Simulation summary

At the DFT (r2SCAN) level, tetragonal MoPdPt<sub>6</sub> (No. 123) shows a calculated band-gap energy (incl. SOC) of 0.00 eV.
According to DFT (r2SCAN), tetragonal SrLaIn<sub>6</sub> (No. 123) has an imaginary part of the interband dielectric function at 0.5 eV of 52, an imaginary part of the interband dielectric function at 0.75 eV of 62, an imaginary part of the interband dielectric function at 1 eV of 54, an imaginary part of the interband dielectric function at 1.25 eV of 47, an imaginary part of the interband dielectric function at 1.5 eV of 35 and an imaginary part of the interband dielectric function at 2 eV of 17.
At the r2SCAN with HSE06 band edges level, a hydrogen interstitial defect in monoclinic Ba<sub>2</sub>Mg<sub>3</sub>F<sub>10</sub> (No. 12) (growth conditions giving the lowest defect formation energy) shows a midgap formation energy of 1.18 eV.
According to r2SCAN with HSE06 band edges, Bi vacancy in low-temperature monoclinic BaBiO3 (P21/c) (site 2d at 0.5 0 0.5, in the growth that favours it most) (remark: further charges may be stable) has an energy of formation for net charge +3 with the electron chemical potential at the VBM of 0.37 eV, an energy of formation for net charge +1 with the electron chemical potential at the VBM of 1.25 eV and an energy of formation for net charge 0 with the electron chemical potential at the VBM of 1.95 eV.
According to DFT (PBEsol), Zr3PdCu2Al3 (P-62m) has a heat of formation of -0.59 eV atom⁻¹.
At the hybrid DFT (HSE06) level, titanium substituting for zirconium (site 2 of 3) in triclinic Zr<sub>5</sub>N<sub>2</sub> (No. 2) (1 out of 20) (remark: doubtful: it includes the strain energy of another functional's geometry) shows a substitution energy of 0.16 eV.
According to r2SCAN+rVV10 and r2SCAN, monoclinic bismuth oxyselenide (Bi<sub>2</sub>O<sub>2</sub>Se) (No. 15) has a Froehlich coupling parameter of the electron polaron of 0.928, an electron polaron stabilization energy of 33 meV, a polaronic electron mass of 0.36 m0, a Fröhlich coupling constant α for holes of 2.06, a polaron binding energy for holes of 73 meV and an effective longitudinal optical phonon frequency of 35 meV.
At the DFT (r2SCAN) level, 193Ir Mössbauer spectroscopy of hexagonal SrIr<sub>2</sub>Al<sub>9</sub> (No. 191) shows an Ir Mössbauer shift δ (w.r.t. Ir metal) of 0.99 mm/s.
According to DFT (r2SCAN), PdRhO2 (R-3m) has an electron–phonon coupling constant λ of 0.12, a Σλ_ν/λ for the three lowest phonon branches (ν = 1–3) of 93 %, a superconducting transition temperature of 0.00 K, a T<sub>c</sub> (anisotropic) of 0.00 K, a phonon-enhanced Sommerfeld coefficient of 1.5 mJ/(K² mol of formula units) and a total density of states at E<sub>F</sub> (spin up + spin down) of 0.14 per eV per atom.
According to DFT (r2SCAN), the (10-11) surface plane of hexagonal TiCo<sub>6</sub>Ge<sub>6</sub> (No. 191) has a work function of 4.70 eV.
At the hybrid DFT (HSE06) level, cubic cesium hexafluoronickelate(IV) (Cs<sub>2</sub>NiF<sub>6</sub>) (No. 225) shows a calculated E<sub>g</sub>^dir of 4.73 eV and a calculated band-gap energy (incl. SOC) of 4.60 eV.
At the DFT (r2SCAN) level, orthorhombic BaCd<sub>2</sub> (No. 74) shows a lightness (L*) of 82, a CIELAB red-green coordinate a* of 0.00, a b* value of 6 and a CIELAB chroma C* of 6.
At the r2SCAN+rVV10 level, the (001) surface plane of monoclinic NaHoO<sub>2</sub> (No. 15) (remark: 4f levels left out) shows a semilocal electron affinity χ = E<sub>vac</sub> − E<sub>C</sub> of 0.03 eV and a surface IE (semilocal DFT) of 5.02 eV.
According to DFT (r2SCAN), WNbBa2N5 (#36) has a gravimetric heat capacity at constant volume (298 K) of 0.280 kJ/(kg K).
At the DFT (r2SCAN) level, Mn2ZnGe (P4/mmm) shows a stiffness matrix element C<sub>11</sub> of 183 GPa, a stiffness matrix element C<sub>12</sub> of 53.4 GPa, a stiffness matrix element C<sub>13</sub> of 59.7 GPa, a stiffness matrix element C<sub>33</sub> of 158 GPa, a stiffness matrix element C<sub>44</sub> of 76.6 GPa and a stiffness matrix element C<sub>66</sub> of 63.5 GPa.
At the HSE06+D3 level, hexagonal chromium disulfide (CrS<sub>2</sub>) (No. 194) (NM calculation) shows a calculated band gap of 1.16 eV.